Calculated properties

monoclinic CuInSn (P2₁/m) was studied in HSE06, where its calculated band gap equals 0.00 eV.
tetragonal V₇Rh (I4/mmm) was studied in r²SCAN (remark: metallic, and in good metals electrons carry most of the heat), where its K/μ equals 3.13, its longitudinal elastic wave velocity (v_l) equals 6.49 km s⁻¹, its transverse sound velocity equals 3.07 km s⁻¹, its mean sound speed equals 3.46 km s⁻¹, its Debye temperature T_D equals 436 K and its theoretical minimum κ_L equals 1.3 W m⁻¹ K⁻¹.
Within r2SCAN+rVV10, Ti2AsTe2 (R-3m) is found to have a layer exfoliation energy of 23.6 meV/Å², an exfoliation energy E_exf of 56 meV per atom, a single-layer electronic density of states at the Fermi energy of 0.44 per eV per atom, a monolayer work function of 5.00 eV and a vertical distance between the top and bottom atoms of a layer of 6.36 Å.
Within PBEsol, monoclinic HgPbZnCdS₄ (Cm) is found to have an E_form of -0.44 eV/atom.
Y2HfCo2 (Immm) was studied in r²SCAN, where its V_zz at the Y nucleus equals 4.93 ×10²¹ V/m², its electric field gradient asymmetry η at the yttrium nucleus equals 0.54, its V_zz at the Hf nucleus equals 19.2 ×10²¹ V/m², its electric field gradient asymmetry η at the hafnium nucleus equals 0.24, its Hf NQCC (absolute value) equals 1565 MHz and its highest NQR transition frequency for Hf equals 333 MHz.
Within r2SCAN+U, YTiO3 (Cc) is found to have a shear elastic modulus of 58 GPa and a Young's modulus E of 154 GPa.
Ba2InSnS5 (Cmc21) was studied in r2SCAN+rVV10, where its minimum tin–sulfur bond distance d_min equals 2.42 Å, its minimum indium–sulfur bond distance d_min equals 2.48 Å and its minimum barium–sulfur bond distance d_min equals 3.15 Å.
orthorhombic Li₃Sr₂TaN₄ (Pnnm) was studied in r²SCAN, where its average on-site force constant of Li equals 75 N/m, its average on-site force constant of Sr equals 109 N/m, its average on-site force constant of Ta equals 645 N/m and its average on-site force constant of N equals 195 N/m.
Within r2SCAN+rVV10, Sc2SbTe (P63/mmc) is found to have a plasma energy of 3.20 eV, a root mean square (RMS) electron velocity on the Fermi surface of 3.97 ×10⁵ m/s, a ρ_0 × λ of 20.1 ×10⁻¹⁶ Ω m², a smallest principal plasma frequency of 2.04 eV, an ω_p,max of 3.64 eV and a ρλ product along the best axis of 15.9 ×10⁻¹⁶ Ω m².
Within r²SCAN, cubic HfMnFeAl (F4̄3m) is found to have an Al 3p electron count per atom (filled states) of 2.6 and an occupied Al 3p band centre relative to E_F of -3.06 eV.
The Mg_Si–Mg_Si complex in 4H-SiC was studied in HSE06 (remark: Mg_Si–Mg_Si can rearrange into a lower defect), where its binding energy of the complex (energy cost of separating the pair) for (Mg_Si–Mg_Si) (q = +1) formed from Mg_Si (q = 0) + Mg_Si (q = +1) equals 0.08 eV, its binding energy of the complex (energy cost of separating the pair) for (Mg_Si–Mg_Si) (q = 0) formed from Mg_Si (q = 0) + Mg_Si (q = 0) equals 0.14 eV, its binding energy of the complex (energy cost of separating the pair) for (Mg_Si–Mg_Si) (q = -1) formed from Mg_Si (q = -1) + Mg_Si (q = 0) equals 0.17 eV, its binding energy of the complex (energy cost of separating the pair) for (Mg_Si–Mg_Si) (q = -2) formed from Mg_Si (q = -1) + Mg_Si (q = -1) equals -0.20 eV and its binding energy of the complex (energy cost of separating the pair) for (Mg_Si–Mg_Si) (q = -3) formed from Mg_Si (q = -2) + Mg_Si (q = -1) equals -0.48 eV.
Ta4NbMo5 (P4/mmm) (+1.5% shear strain between [100] and [001]) was studied in MVS, where its average DOS within approximately ±0.2 eV of the Fermi level equals 0.685 states/eV per atom.
trigonal Zr₄STe₇ (P3m1) was studied in r2SCAN+rVV10, where its lowest Γ-point phonon frequency excluding acoustic modes (imaginary reported as negative) equals 11.95 cm-1.
a tetragonal BaNb₄O₆ (001)/tetragonal LaOCl (001) junction was studied in r2SCAN+rVV10 (remark: this method failed a lab check: work of separation), where its interface separation energy equals 0.696 J/m2.
Within r²SCAN, orthorhombic MgTi₂O₅ (Cmc2₁) is found to have an electron Fröhlich coupling constant of 3.68, an electron polaron stabilization energy of 337 meV, a Fröhlich polaron coupling constant for holes of 3.60, a hole polaron binding energy of 332 meV and an effective LO phonon energy ħω_LO of 87 meV.
Within r2SCAN+SOC, holes in TaRuP (Pnma) (remark: The undoped crystal's own electrons and holes change the coefficient by 10 μV/K or more up to 10²¹ per cm³ at 300 K, up to 10²¹ at 600 K and up to 10²¹ at 900 K, and the second set's often at heavier doping and lower temperature too. Those values, of which some even have their sign reversed, hang on the overlap, and on giving electrons and holes the same relaxation time. r2SCAN can close a real gap. HSE06 gives these bands no gap) is found to have a thermoelectric power at 900 K and a carrier density of 1e+18 cm⁻³ of -5 μV/K, a thermoelectric power at 900 K and a carrier density of 1e+19 cm⁻³ of -5 μV/K, a thermoelectric power at 900 K and a carrier density of 1e+20 cm⁻³ of -5 μV/K and a thermoelectric power at 900 K and a carrier density of 1e+21 cm⁻³ of 0 μV/K.